DFT (PBE) gives WMo3C4 [Pmm2] a volume of the unit cell (8 atoms) of 83.62 Å³. PET-MAD-S 1.6 (machine-learned potential) predicts that HfTiN2 [P-6m2] has a volume of the unit cell of 42.06 Å³, a number of formula units Z of 1 and a volume per atom of 10.52 Å³. r2SCAN meta-GGA gives ScZrGe2 [P2/c] a volume of the unit cell (16 atoms) of 302.9 Å³. optB88-vdW gives NbSe2H [R3m] a volume of the unit cell (hexagonal axes, Z = 3) of 208.8 Å³ and a volume per atom of 17.40 Å³. r2SCAN meta-GGA gives YAu2In2 [Pmmn] a volume of the unit cell (10 atoms) of 233.0 Å³. r2SCAN+rVV10 gives MgHgCd2S4 [I-42m] a volume of the unit cell of 391.7 Å³ and a number of formula units Z of 2. r2SCAN meta-GGA predicts that Hf3VN4 [Pmmm] has a volume of the unit cell (Z = 1) of 89.42 Å³ and a volume per atom of 11.18 Å³. r2SCAN meta-GGA predicts that LaGaTeO6 [Pna2_1] has a volume of the unit cell (36 atoms) of 444.2 Å³. r2SCAN+rVV10 predicts that NaPb2NdS4 [Cmmm] has a volume of the unit cell (16 atoms) of 405.1 Å³. r2SCAN meta-GGA predicts that HgSn(BO3)2 [R-3] has a volume of the unit cell (hexagonal axes, 30 atoms) of 331.5 Å³. DFT (PBEsol) predicts that Sc4ZnCuGa2 [P4/mmm] has a volume of the unit cell (Z = 1) of 142.2 Å³ and a volume per atom of 17.78 Å³. PET-MAD-S 1.6+D3(BJ) (machine-learned potential) predicts that CaGa2P2 [P6_3/mmc] has a volume of the unit cell of 205.7 Å³, a number of formula units Z of 2 and a volume per atom of 20.57 Å³.